Computed values

compound & symmetry & functional & real permittivity ε′ at 633 nm & ε″(633 nm) \\
\hline
BiAu$_4$Pd$_3$ & I4/mmm & r2SCAN & -9.4 & 20 \\